rhombohedral Y₄AsP₃ (space group R3̄m, rhombohedral) / r2SCAN / volume of the conventional unit cell (hexagonal axes): 1122 Å³ / number of formula units Z: 6
cubic barium tin titanium oxide Ba₂SnTiO₆ (space group Fm3̄m, cubic) / rigid-ion Morse (force field) / unit cell volume (Z = 4): 536.0 Å³ / volume per atom: 13.40 Å³
trigonal PbInGe₄N₇ (space group P31c, trigonal) / r2SCAN / cell volume: 334.4 Å³ / number of formula units Z: 2
cubic intermetallic Ni₂Au (space group Fd3̄m, cubic) / r2SCAN / volume of the conventional unit cell (24 atoms): 302.9 Å³ / volume per atom: 12.62 Å³
La2Ni2I (space group P-6m2) / PET-OMat-S (machine-learned potential) / unit cell volume (5 atoms): 132.5 Å³
CdGa6GeAs8 (space group F-43m) / LDA / cell volume V (64 atoms): 1454 Å³ / volume per atom: 22.72 Å³
Fe3CoB4 (space group Imm2) / PBEsol / cell volume (16 atoms): 124.0 Å³ / volume per atom: 7.752 Å³
Fe13Ge3 (space group Pm-3m) / PBEsol / unit-cell volume: 178.2 Å³ / number of atoms in the cell: 16
rhombohedral thallium lanthanum bromide TlLaBr₄ (space group R3̄m, rhombohedral) / r2SCAN / unit cell volume (hexagonal axes): 641.9 Å³ / number of atoms in the cell: 18
monoclinic yttrium silver selenide YAgSe₂ (space group C2/m, monoclinic) / PET-MAD-S 1.6 (machine-learned potential) / unit-cell volume: 420.2 Å³ / number of formula units Z: 4 / volume per atom: 26.26 Å³
monoclinic MnPtCo₂Ni₄B₈ (space group Cm, monoclinic) / r2SCAN / conventional cell volume (Z = 2): 262.4 Å³
orthorhombic intermetallic Rh₆CoPt (space group Cmmm, orthorhombic) / HSE06 (remark: doubtful) / volume of the unit cell: 218.6 Å³ / number of formula units Z: 2
tetragonal barium zirconium manganese oxide Ba₂ZrMnO₆ (space group P4/mmm, tetragonal) / PBE (remark: not the ground state) / unit-cell volume (Z = 1): 135.6 Å³
Ga3InSb4 (space group R3m) / WC / unit-cell volume (hexagonal axes, 24 atoms): 735.3 Å³ / volume per atom: 30.64 Å³
SiGe3 (space group P-4m2) / PBE / cell volume: 91.99 Å³ / number of formula units Z: 1
tetragonal titanium palladium antimonide TiPd₅Sb (space group P4/mmm, tetragonal) / r2SCAN / cell volume V: 117.1 Å³ / number of atoms in the cell: 7 / volume per atom: 16.73 Å³
cubic CoAsS (space group P2₁3, cubic) / r2SCAN / conventional cell volume (Z = 4): 171.6 Å³
tetragonal Pb₄CdS₃Se₂ (space group I4mm, tetragonal) / rev-vdW-DF2 / unit-cell volume (Z = 2): 529.5 Å³
hexagonal potassium titanium chloride KTiCl₃ (space group P6₃/mmc, hexagonal) / r2SCAN / cell volume (10 atoms): 255.4 Å³
monoclinic Mn₂P₂O₇ (space group P2₁/c, monoclinic) / LDA (remark: not the ground state) / cell volume: 239.6 Å³ / number of formula units Z: 2 / volume per atom: 10.89 Å³
tetragonal thallium aluminum phosphide TlAl₂P₃ (space group I4̄m2, tetragonal) / LDA / unit cell volume: 262.5 Å³ / number of atoms in the cell: 12
monoclinic indium tantalum oxide InTaO₂ (space group P2₁/c, monoclinic) / r2SCAN / unit cell volume: 1062 Å³ / number of atoms in the cell: 64
trigonal titanium gallium nitride Ti₆Ga₂N (space group P3̄m1, trigonal) / r²SCAN+D3(BJ)-ATM / volume of the unit cell: 131.2 Å³ / number of atoms in the cell: 9
monoclinic rubidium thallium phosphide RbTlP (space group C2/m, monoclinic) / LDA / conventional cell volume (12 atoms): 337.7 Å³
CsCl-type OsSi / PET-OMAD-S (machine-learned potential) / unit cell volume: 25.27 Å³ / number of formula units Z: 1 / volume per atom: 12.63 Å³
LiCa2Mg (space group Fm-3m) / PET-OMat-S (machine-learned potential) / cell volume (Z = 4): 502.8 Å³
Fe2Co3Mn (space group P4mm) / r2SCAN / volume of the unit cell: 70.64 Å³ / number of atoms in the cell: 6 / volume per atom: 11.77 Å³
hexagonal tantalum tungsten nitride Ta₂WN₃ (space group P6̄, hexagonal) / rVV10 / conventional cell volume: 69.64 Å³ / number of formula units Z: 1
Ni2Ge (space group Pnma) / PBEsol / cell volume V (12 atoms): 137.3 Å³ / volume per atom: 11.44 Å³
monoclinic C₂H₁₂B₂N₂ (space group P2₁/c, monoclinic) / rVV10 / unit cell volume (Z = 2): 260.3 Å³
AgInSeS (space group I212121) / r²SCAN+rVV10 / volume of the unit cell: 413.0 Å³ / number of formula units Z: 4
NiAs-type VP / PET-MAD-S 1.6 (machine-learned potential) / unit cell volume: 53.15 Å³ / number of formula units Z: 2